{"formula": "CaMg8Al4", "sg": "#139", "xc": "DFT (r2SCAN)", "number of interstitial electrons per formula unit": 0.72}
{"formula": "Ba4S3", "sg": "#166", "xc": "r2SCAN+rVV10", "number of interstitial electrons per formula unit": 0.48}
{"formula": "Ba5BiAs2", "sg": "I4/mcm", "xc": "r2SCAN+rVV10", "number of interstitial electrons per formula unit": 0.19}